First-principles data

Q: What does hybrid DFT (HSE06) give for Rb2SnI6 in Fm-3m?
A: The calculated lowest direct bandgap is 0.69 eV.

Task: estimate the hybrid DFT (HSE06) result for Nb2Co2GaSb in P-4m2.
Answer: calculated lowest direct bandgap 0.81 eV